Simulation summary

crystal	space group	case	theory	formation energy with Fermi level in mid gap [eV]
BaGa2Si2O8	C2/c, no. 15	F replacing O, site 8f at 0.14 0.05 0.4, in the growth that favours it most	r²SCAN with HSE06 band edges	0.55